Formula  Symmetry  Case  Method  Remark  Result
CaZrS3O12  R3c  N at the O position (NO), site 18b at 0.19 0.45 0.32  r2SCAN with HSE06 band edges  -  trap level E_t − E_v (+/0) 1.27 eV; trap depth E_c − E_t (+/0) 4.63 eV; trap level E_t − E_v (0/-) 2.44 eV; trap depth E_c − E_t (0/-) 3.46 eV
Mo4Nd2TlLiO16  C2/c  vacancy on the Nd sublattice (VNd)  r2SCAN with HSE06 band edges  further charges may be stable; 4f levels left out  trap level E_t − E_v (2-/3-) 1.66 eV; trap depth E_c − E_t (2-/3-) 2.15 eV
Sn(SeO3)2  P21/c  Sb on Sn's site  HSE06  -  trap level E_t − E_v (+/-) 3.29 eV; trap depth E_c − E_t (+/-) 1.66 eV
rhombohedral yttrium oxyfluoride  R-3m  interstitial O (O_i)  r2SCAN with HSE06 band edges  -  trap level E_t − E_v (2+/+) 1.03 eV; trap depth E_c − E_t (2+/+) 5.61 eV; trap level E_t − E_v (+/0) 1.17 eV; trap depth E_c − E_t (+/0) 5.47 eV; trap level E_t − E_v (0/-) 2.55 eV; trap depth E_c − E_t (0/-) 4.09 eV